Compound & Symmetry & Method & Result \\
\hline
Ag$_7$Ni & Fm$\bar{3}$m & DFT-PBEsol & conventional cell volume 508.1 Å³; number of formula units Z 4; volume per atom 15.88 Å³ \\
GaN$_5$O$_{14}$ & I$\bar{4}$ & rev-vdW-DF2 & volume of the unit cell 500.1 Å³; number of formula units Z 2 \\
Cd2HgS2Se & P3m1 & PET-OMAD-S (machine-learned potential) & cell volume V 156.2 Å³; number of formula units Z 1 \\
Ta$_{14}$HfUAg$_{16}$O$_{48}$ & R3 & r2SCANh & unit cell volume (hexagonal axes, 240 atoms) 2933 Å³ \\
SnSi$_2$C$_3$ & P3m1 & DFT-PBE & unit cell volume 74.59 Å³; number of formula units Z 1 \\
IrMg$_2$Si$_2$ & P4/mbm & r2SCAN+SOC & volume of the conventional unit cell 160.8 Å³; number of atoms in the cell 10 \\
PbAgBaNaSe$_4$ & I$\bar{4}$ & HISS & unit cell volume (16 atoms) 475.0 Å³; volume per atom 29.69 Å³ \\
Zr$_3$Nb$_2$HfGeSi$_2$ & Amm2 & DFT (r2SCAN) & unit-cell volume 336.9 Å³; number of formula units Z 2 \\
ErCl$_3$ & C2/m & revPBE+D3 & conventional cell volume 463.2 Å³; number of formula units Z 4 \\
TaTiSi$_4$ & Amm2 & DFT-PBE & volume of the unit cell (12 atoms) 176.1 Å³; volume per atom 14.68 Å³ \\
Na2TaNbO6 & R-3 & DFT-PBE & cell volume (hexagonal axes) 365.9 Å³; number of atoms in the cell 30 \\
rocksalt BaTe & - & DFT-PBE & volume of the conventional unit cell (Z = 4) 353.9 Å³ \\